* intermetallic SrAg2 (space group No. 74): r2SCAN meta-GGA a-axis resistivity at room temperature 8.1 μΩ·cm, ρb(300 K) 14 μΩ·cm, electrical resistivity along the c axis at room temperature 10 μΩ·cm